Computed values

At the r2SCAN level, monoclinic AcLiMgSe3 (P2_1/m) shows a conventional cell volume of 294.1 Å³ and a number of atoms in the cell of 12.